Calculations on holes trapped by the film itself in non-crystalline N57.14Si42.86 with HSE06 (remark: this method failed its lab check in oxides; a learned potential made the glass) yield a standard deviation over sites of the +2/+1 transition level above the valence band edge of 0.66 eV, a standard deviation over sites of the +1/0 transition level above the valence band edge of 0.08 eV and a standard deviation over sites of the +2/0 transition level above the valence band edge of 0.32 eV.

With HSE06, we obtain for a lutetium atom occupying a hafnium site in non-crystalline Hf16.67Si16.67O66.67 (at.%) (remark: this method failed its lab check; a learned potential made the glass; the carrier often lies away from the defect) a standard deviation over sites of the 0/-1 transition level above the valence band edge of 0.40 eV.